{"formula": "La₃AsS₂", "sg": "Immm", "xc": "GGA-PBEsol", "phonon-limited resistivity at 300 K along the best direction [μΩ cm]": 16.07, "ratio of the highest to the lowest resistivity by direction": 1.08, "phonon-limited resistivity at 77 K by Ziman's formula [μΩ cm]": 2.68, "rise of the phonon-limited resistivity with temperature at 300 K [% per K]": 0.360, "Drude lifetime of the electrons at 300 K [fs]": 13.3, "plasma energy in PBEsol [eV]": 4.72}